Calculated properties

We ran a sum over the Fermi surface (r²SCAN on LDA's structure, without spin-orbit coupling) on BiNbTi<sub>2</sub> (P4<sub>2</sub>/mmc, No. 131) and found that its √⟨v_F²⟩ is 2.37 10⁵ m/s, its product of bulk resistivity and electron mean free path is 10.4 10⁻¹⁶ Ω m², its ρλ along the best axis is 10.1 10⁻¹⁶ Ω m², its highest ρλ among the transport axes is 10.9 10⁻¹⁶ Ω m² and its spin polarization P of the electric current (P < 0 for minority spin) is 0.00 %.

We ran r²SCAN on GaCa<sub>2</sub>Ge (Amm2, No. 38) and found that its √⟨v_F²⟩ is 5.07 10⁵ m/s, its ω<sub>p</sub> (E ∥ a) is 1.71 eV, its plasma frequency for light polarized along b is 3.99 eV and its plasma frequency along the c axis is 1.27 eV.

We ran r²SCAN on IrCaB (Cmce, No. 64) and found that its √⟨v_F²⟩ is 4.42 10⁵ m/s, its ω<sub>p</sub> (E ∥ a) is 1.33 eV, its plasma frequency for light polarized along b is 3.28 eV and its plasma frequency along the c axis is 3.64 eV.

When Mo2P (P21/m) is calculated with r²SCAN, the √⟨v_F²⟩ is 4.00 10⁵ m/s, the ω<sub>p</sub> (E ∥ a) is 3.56 eV, the plasma frequency for light polarized along b is 4.86 eV and the plasma frequency along the c axis is 2.62 eV.